r2SCAN with HSE06 band edges gives the F_O defect in triclinic V4Bi6CaO20 in P-1, #2 (2i position, fractional coordinates 0.25, 0.19, 0.76) a zero-phonon line for hole capture in charge state 0 of 2.91 eV, a Franck–Condon shift for hole capture at charge 0 of 1.17 eV, an average phonon energy for hole capture in charge state 0 of 72 meV, a HR factor S, lower limit (h⁺ capture, charge state 0) of 16.3, a classical hole capture barrier from the configuration coordinate diagram (initial charge 0) of 0.64 eV and a peak emission energy Eem for hole capture at charge 0 (if radiative) of 1.74 eV.
HSE gives the S_Mo defect in 2H-MoS2 in P6_3/mmc, #194 a zero-phonon line for hole capture in charge state -1 of 0.80 eV, a Franck–Condon shift for hole capture at charge -1 of 0.04 eV, a peak emission energy Eem for hole capture at charge -1 (if radiative) of 0.75 eV and an emission FWHM at room temperature for hole capture in charge state -1 of 0.11 eV.
HSE gives the Pd_i defect in β-Ga2O3 (remark: further charges may be stable) a zero-phonon transition energy for electron capture by the q = +2 defect of 2.13 eV, a Franck–Condon relaxation energy on electron trapping by the +2 charge state of 2.00 eV, an avg. phonon energy (e⁻ capture at q = +2) of 44 meV, a lower limit on the Huang–Rhys factor for electron capture by a center of charge +2 of 45.0 and a classical energy barrier to non-radiative electron capture by the defect in charge state +2 of 0.00 eV.
r2SCAN with HSE06 band edges predicts that the Cu_i defect in β-NaBH4 in P4_2/nmc, #137 (remark: further charges may be stable) has a zero-phonon line for hole capture in charge state -1 of 5.92 eV, a Franck–Condon shift for hole capture at charge -1 of 1.37 eV, an average phonon energy for hole capture in charge state -1 of 70 meV, a HR factor S, lower limit (h⁺ capture, charge state -1) of 19.6 and a peak emission energy Eem for hole capture at charge -1 (if radiative) of 4.55 eV.
r2SCAN with HSE06 band edges predicts that the F_O defect in orthorhombic V2ZnO6 in Pbcn, #60 (Wyckoff position 8d at (0.25, 0.36, 0.4)) (remark: further charges may be stable) has a zero-phonon line for hole capture in charge state 0 of 2.78 eV, a Franck–Condon shift for hole capture at charge 0 of 0.57 eV, an average phonon energy for hole capture in charge state 0 of 79 meV, a HR factor S, lower limit (h⁺ capture, charge state 0) of 7.3, a classical hole capture barrier from the configuration coordinate diagram (initial charge 0) of 2.11 eV and a peak emission energy Eem for hole capture at charge 0 (if radiative) of 2.20 eV.
r2SCAN+rVV10 with HSE06 band edges gives the Ti_V defect in alpha-V2O5 a zero-phonon transition energy for electron capture by the q = 0 defect of 1.95 eV, a Franck–Condon relaxation energy on electron trapping by the 0 charge state of 1.17 eV, an avg. phonon energy (e⁻ capture at q = 0) of 72 meV, a lower limit on the Huang–Rhys factor for electron capture by a center of charge 0 of 16.3 and an emission maximum assuming radiative electron capture by a center of charge 0 of 0.78 eV.
r2SCAN with HSE06 band edges predicts that the V_O defect in tetragonal CaLi2GeO4 in I-42m, #121 (remark: further charges may be stable) has a zero-phonon transition energy for electron capture by the q = +1 defect of 3.68 eV, a Franck–Condon relaxation energy on electron trapping by the +1 charge state of 1.33 eV, an avg. phonon energy (e⁻ capture at q = +1) of 59 meV, a lower limit on the Huang–Rhys factor for electron capture by a center of charge +1 of 22.5, a classical energy barrier to non-radiative electron capture by the defect in charge state +1 of 1.03 eV and an emission maximum assuming radiative electron capture by a center of charge +1 of 2.35 eV.
r2SCAN with HSE06 band edges predicts that the V_Te defect in monoclinic ZnCu2SiTe2S2 in C2, #5 has a zero-phonon transition energy for electron capture by the q = +2 defect of 1.23 eV, a Franck–Condon relaxation energy on electron trapping by the +2 charge state of 0.25 eV, an avg. phonon energy (e⁻ capture at q = +2) of 28 meV, a lower limit on the Huang–Rhys factor for electron capture by a center of charge +2 of 9.0, a classical energy barrier to non-radiative electron capture by the defect in charge state +2 of 0.97 eV and an emission maximum assuming radiative electron capture by a center of charge +2 of 0.98 eV.
r2SCAN with HSE06 band edges predicts that interstitial Be in BeS in R3m (remark: further charges may be stable) has a zero-phonon line for hole capture in charge state +1 of 3.15 eV, a Franck–Condon shift for hole capture at charge +1 of 1.08 eV, a peak emission energy Eem for hole capture at charge +1 (if radiative) of 2.07 eV and an emission FWHM at room temperature for hole capture in charge state +1 of 0.63 eV.
r2SCAN with HSE06 band edges gives Nb on Hf's site in monoclinic HfO2 in P21/c a zero-phonon line for hole capture in charge state 0 of 3.62 eV, a Franck–Condon shift for hole capture at charge 0 of 0.76 eV, an average phonon energy for hole capture in charge state 0 of 76 meV, a HR factor S, lower limit (h⁺ capture, charge state 0) of 10.0 and a peak emission energy Eem for hole capture at charge 0 (if radiative) of 2.86 eV.
HSE predicts that Cr on Si's site in orthorhombic SiSe2 in Ibam has a zero-phonon transition energy for electron capture by the q = 0 defect of 1.82 eV and an avg. phonon energy (e⁻ capture at q = 0) of 28 meV.
r2SCAN with HSE06 band edges gives N on O's site in Ca4Al6O13 in I-43m (site 24g at 0.14 0.14 0.41) a zero-phonon line for hole capture in charge state -1 of 3.43 eV, a Franck–Condon shift for hole capture at charge -1 of 1.35 eV, an average phonon energy for hole capture in charge state -1 of 64 meV, a HR factor S, lower limit (h⁺ capture, charge state -1) of 21.2, a classical hole capture barrier from the configuration coordinate diagram (initial charge -1) of 0.80 eV and a peak emission energy Eem for hole capture at charge -1 (if radiative) of 2.08 eV.
r2SCAN+rVV10 with HSE06 band edges predicts that the V_Se defect in monoclinic InTm2Na3Se6 in C2/m, #12 (8j site at (0.24, 0.34, 0.73)) (remark: further charges may be stable) has a zero-phonon line for hole capture in charge state 0 of 1.11 eV and a classical hole capture barrier from the configuration coordinate diagram (initial charge 0) of 0.00 eV.
r2SCAN with HSE06 band edges predicts that the N_O defect in orthorhombic MgSeO4 in Cmcm, #63 (8g (0.25, 0.47, 0.25)) (remark: further charges may be stable) has a zero-phonon line for hole capture in charge state -1 of 2.92 eV, a Franck–Condon shift for hole capture at charge -1 of 1.15 eV, an average phonon energy for hole capture in charge state -1 of 71 meV, a HR factor S, lower limit (h⁺ capture, charge state -1) of 16.3, a classical hole capture barrier from the configuration coordinate diagram (initial charge -1) of 0.68 eV and a peak emission energy Eem for hole capture at charge -1 (if radiative) of 1.76 eV.
r2SCAN with HSE06 band edges predicts that the Mo_Ta defect in monoclinic TaRbO3 in C2/m, #12 (4i position, fractional coordinates 0.26, 0, 0.7) has a zero-phonon line for hole capture in charge state 0 of 3.20 eV, a Franck–Condon shift for hole capture at charge 0 of 1.02 eV, an average phonon energy for hole capture in charge state 0 of 87 meV, a HR factor S, lower limit (h⁺ capture, charge state 0) of 11.6, a classical hole capture barrier from the configuration coordinate diagram (initial charge 0) of 1.18 eV and a peak emission energy Eem for hole capture at charge 0 (if radiative) of 2.19 eV.
r2SCAN with HSE06 band edges gives the Ti_Li defect in ferroelectric TaLiO3 a zero-phonon line for hole capture in charge state +2 of 3.91 eV, a Franck–Condon shift for hole capture at charge +2 of 1.10 eV, an average phonon energy for hole capture in charge state +2 of 75 meV, a HR factor S, lower limit (h⁺ capture, charge state +2) of 14.6, a classical hole capture barrier from the configuration coordinate diagram (initial charge +2) of 1.81 eV and a peak emission energy Eem for hole capture at charge +2 (if radiative) of 2.82 eV.